[G0W0 from r2SCAN] Na₂Sr₂Ti₄VSi₂O₁₆(PO₄) (No. 5), start: r²SCAN: least direct gap by G0W0 from r2SCAN = 5.07 eV, excess of the least direct gap over the band gap by G0W0 from r2SCAN = 0.15 eV
[G0W0 from r2SCAN] Ca₂BeAs₂ (No. 72): least direct gap by G0W0 from r2SCAN = 2.08 eV, excess of the least direct gap over the band gap by G0W0 from r2SCAN = 0.33 eV
[G0W0 from r2SCAN] InAlSb₂ (No. 160), start: r²SCAN: least direct gap by G0W0 from r2SCAN = 1.30 eV, excess of the least direct gap over the band gap by G0W0 from r2SCAN = 0.00 eV
[G0W0 from r2SCAN] NbH₃As₂O₉ (No. 9), start: r²SCAN: least direct gap by G0W0 from r2SCAN = 6.11 eV, excess of the least direct gap over the band gap by G0W0 from r2SCAN = 0.00 eV